Task: estimate the r²SCAN result for Y₅Zr₄Co₄ in I4/m.
Answer: magnetic polarization J 0.13 T and spin polarization of the density of states at the Fermi level 20 %

Task: estimate the r²SCAN result for V₆PdSi in Pm-3.
Answer: magnetic polarization J 0.27 T and spin polarization of the density of states at the Fermi level 34 %

Task: estimate the r2SCAN+U result for CoFeAlO₄ in P4₁.
Answer: magnetic polarization J 1.32 T
In experiments on CoFeAlO4 (spinel, Fd-3m), the saturation moment per atom is 0.133 μB (0 K).

Q: What does r2SCAN+rVV10 give for Cr₂S₂IBr in Pmm2?
A: The magnetic polarization J is 0.49 T.

Q: What does r²SCAN give for FePd6Cu2 in Fmmm?
A: The magnetic polarization J is 0.45 T and the spin polarization of the density of states at the Fermi level is -32 %.

Q: What does r2SCAN+rVV10 give for Fr₂NaGdI₆ in Fm-3m?
A: The magnetic polarization J is 0.18 T.

Q: What does r²SCAN give for TiMnAu₆ in C2/m?
A: The magnetic polarization J is 0.40 T and the spin polarization of the density of states at the Fermi level is -1 %.

Task: estimate the r²SCAN result for Ca6Pb2N in Fm-3m.
Answer: magnetic polarization J 0.047 T